Ru12Nb3Ta (Im-3m); PET-MAD-S 1.6 (machine-learned potential); unit cell volume 465.5 Å³; number of atoms in the cell 32
BiAlIrRu2Ti3Na (I-4m2); DFT-r2SCAN; unit cell volume 649.1 Å³; number of atoms in the cell 36; volume per atom 18.03 Å³